We ran PBE+D3(BJ) on a sheet of alpha-SnO (P4/nmm) (2 layers) and found that its energy of cleavage is 0.58 J m⁻².